Simulation summary

Q: What does r2SCAN+U give for monoclinic Mn5Ti(PO4)6 in #4?
A: The bulk modulus B is 49 GPa.

Q: What does r2SCAN+rVV10 give for Ca2MgBi2 in Ibam?
A: The electron effective mass for density of states calculations is 0.65 m0, the N_C (300 K) is 1.3e+19 cm^-3, the ΔE to next CB is 0.20 eV, the hole mass is 0.44 m0, the valence-band density-of-states effective mass is 0.51 m0 and the N_v at 300 K is 9.2e+18 cm^-3.

Q: What does DFT-r2SCAN give for tetragonal ScFeNiSi2 in #119?
A: The CIELAB lightness L* is 73, the a* coordinate in CIELAB color space is 1, the b* coordinate in CIELAB colour space is 7 and the CIELAB chroma is 7.

Q: What does a model fitted to full electron-phonon transport (PBEsol, on bands fitted to HSE06's, with spin-orbit coupling) give for trigonal Y2O2Se in #164?
A: The highest direction-averaged hole power factor (PF), modeled by a fit to full matrix elements is 3.4 μW/(cm K²).

Q: What does DFT-HSE06 give for Ge on S's site in zinc-blende ZnS in F-43m?
A: The (+/0) donor level above the valence band is 1.35 eV, the (+/0) donor level below the conduction band is 2.02 eV, the (0/-) acceptor level above the valence band is 1.99 eV, the (0/-) acceptor level below the conduction band is 1.38 eV, the (-/2-) double acceptor level above the valence band is 2.74 eV and the (-/2-) double acceptor level below the conduction band is 0.63 eV.

Q: What does the study of doping limits (r2SCAN, against HSE06's band edges) give for defect chalcopyrite CdGa2Te4?
A: The lowest Fermi level attainable by p-type doping, referenced to the VBM is 0.38 eV and the n-type Fermi-level limit below E_C is 0.50 eV.

Q: What does DFT-r2SCAN give for tetragonal Al5P2AsBi2 in #119?
A: The formation energy is -0.3 eV/atom.

Task: estimate the HSE06 + spin-orbit coupling result for electrons in Ag2ZnSiO4 in Pc.
Answer: absolute Seebeck coefficient S(T = 600 K) at doping level N = 1e+18 cm⁻³ -456 uV/K, absolute Seebeck coefficient S(T = 600 K) at doping level N = 1e+19 cm⁻³ -262 uV/K and absolute Seebeck coefficient S(T = 600 K) at doping level N = 1e+20 cm⁻³ -99 uV/K

Q: What does r2SCAN+rVV10 give for glassy Ge36Te14S50 (at.%) (remark: a learned potential made the glass; this method failed its lab check; its conductivities tend to be low)?
A: The κ_AF at 600 K is 0.185 W m-1 K-1.

Task: estimate the DFT-r2SCAN result for Sc2Zr4C3S3 in C2/c.
Answer: mean atomic volume 15 Å³ per atom

Q: What does r2SCAN shifted to the HSE06 gap give for AgBiF4 in I41/amd?
A: The n(E ⊥ c) at 589 nm is 1.78 and the refractive index n_c at 589 nm is 1.79.

Task: estimate the DFT-r2SCAN result for orthorhombic Co2NiGa in #63.
Answer: D(E_F) 0.57 per eV per atom

Task: estimate the PBEsol+DMFT result for IrRuCuAl in F-43m.
Answer: largest paramagnetic-state d-shell local moment at long times 0.292 Bohr magnetons, instantaneous d-shell moment (maximum over sites) 1.493 Bohr magnetons and mass enhancement m*/m 1.186

Task: estimate the DFT-r2SCAN result for tetragonal HfTi4N4 in #87.
Answer: mean atomic volume 11 Å³ per atom

Q: What does DFT-r2SCAN give for the (10-1) surface of La2NiAgZn in P21/m (ending in La over Ag)?
A: The work function Φ is 2.9 eV.

Q: What does r2SCAN+rVV10 give for orthorhombic In2AlAs3 in #36?
A: The formation energy is -0.4 eV/atom.

Q: What does DFT-HSE06 give for the Li interstitial next to Al on the Si site in alpha-quartz SiO2 in #154 (remark: some electrons of Al_Si–Li_i(-2) may be the host's own; the host may rearrange around Li_i(-1))?
A: The E_b (Fermi energy at the conduction band edge, > 0 is attractive) is -0.47 eV.

Task: estimate the DFT-r2SCAN result for a hexagonal ZrGa2(0001) slab in #194.
Answer: surface energy 1.3 J/m2

Task: estimate the DFT-r2SCAN result for an orthorhombic SrCo2O4(110) slab in #62 (spin-unpolarized).
Answer: surface energy 1.7 J/m2

Q: What does r2SCAN+U give for orthorhombic BaVOF4 in #43?
A: The average phonon frequency of the Ba atoms is 90 1/cm, the average phonon frequency of the V atoms is 359 1/cm, the average phonon frequency of the O atoms is 423 1/cm and the average phonon frequency of the F atoms is 285 1/cm.

Q: What does DFT-r2SCAN give for tetragonal MgZrSn in #129?
A: The D(E_F) is 0.42 per eV per atom.

Task: estimate the DFT-r2SCAN result for monoclinic ScIn3S6 in #11 (for T = 300 K).
Answer: median MFP of heat-carrying phonons 10 nm, median v_g (heat carriers) 2.2 km/s and median lifetime of heat-carrying phonons 4.2 ps

Task: estimate the DFT-r2SCAN result for tetragonal TlAgSeO4 in #82.
Answer: mean Tl Bader volume 28.6 Å³, mean Ag Bader volume 20.4 Å³, mean Se Bader volume 8.5 Å³ and mean O Bader volume 16.8 Å³

Task: estimate the PET-MAD-S 1.6 (machine-learned potential) result for rhombohedral Ti2SnN in #166.
Answer: mean atomic volume 15 Å³ per atom